formula  symmetry  system  theory  remark  result
orthorhombic SrSnO3 (010)/delafossite CuCrO2 (1-102) junction  -  -  r2SCAN+rVV10  -  work of separation 2.23 J/m²; shortest distance across 1.97 Å; interface dipole -0.51 eV
RaV2(P2O7)2  P-1  -  r2SCAN+U  -  energy above hull 0.0 meV/atom; density 3.84 g/cm³; formation energy with spin-orbit coupling -2.700 eV/atom
hexagonal Zr (0001)/tetragonal Cu2WS4 (001) junction  -  -  r2SCAN+rVV10  this method failed a lab check: work of separation  work of separation 2.20 J/m²
BaSr5Te6  C2/m  n-type carriers  r2SCAN with spin–orbit coupling  -  Seebeck coefficient at 300 K (doping 1e+18 per cm³) -484 μV/K; Seebeck coefficient at 300 K (doping 1e+19 per cm³) -289 μV/K; Seebeck coefficient at 300 K (doping 1e+20 per cm³) -116 μV/K; Seebeck coefficient at 300 K (doping 1e+21 per cm³) -25 μV/K